DFT results

ZnCN2 (space group R-3m)
functional: PBEsol
remark: doubtful
hole mass (harmonic mean over directions): 0.867 m_e

In2S3 (space group Cm)
functional: GLLB-SC
remark: doubtful
hole mass (harmonic mean over directions): 1.581 m_e